Computed values

Q: What does DFT (r2SCAN) give for Hf3RuN (Cmcm)?
A: The E_hull is 62 meV atom⁻¹, the atomization energy per atom is 7.13 eV atom⁻¹, the N(E_F) is 0.81 per eV per atom, the Sommerfeld constant without mass enhancement is 9.55 mJ/(mol K²), the mass density is 13.35 g cm⁻³ and the heat of formation with spin-orbit effects included is -1.103 eV atom⁻¹.

Task: estimate the PBEsol+DMFT result for the C1 N3 Nb2 Ti2(110) surface (P4/mmm, no. 123) (4.3 Å slab).
Answer: electronic specific-heat coefficient γ 13.968 mJ/(mol K²)